We ran r²SCAN on TlCr2Te4 [Fd-3m] and found that its magnetic moment is 6.20 μB per formula unit.
We ran r²SCAN on CuMg7O8 [No. 123] and found that its magnetic moment is 1.00 μB per formula unit.
We ran r²SCAN on Ti3RuO8 [No. 71] and found that its magnetic moment is 0.00 μB per formula unit.
When LuRhIn5 [No. 123] is calculated with r²SCAN, the magnetic moment is 0.00 μB per formula unit.